DFT results

Within PET-MAD-S 1.6 (machine-learned potential), GeWO5 (I4mm, #107) is found to have a cell volume V of 223.6 Å³ and a number of atoms in the cell of 14. Within PET-OMat-S (machine-learned potential), FeCo3Ga2 (P4/mmm, #123) is found to have a cell volume V of 71.18 Å³ and a number of atoms in the cell of 6. Within GGA-PBE, Rh3Te4 (C2/m, #12) is found to have a cell volume V (Z = 2) of 315.0 Å³. Within BEEF-vdW, beta-UCdO4 is found to have a cell volume V (Z = 2) of 180.0 Å³.